Calculations on Na2CeI6 [R-3] with r2SCAN+rVV10 yield an electron density of states mass of 36 m_e, an effective density of conduction states at 300 K of 5.5e+21 per cm³, a distance to the next conduction band of 0.15 eV, a hole mass of 2.4 m_e, a hole density of states mass of 3.3 m_e and an effective density of valence states at 300 K of 1.5e+20 per cm³.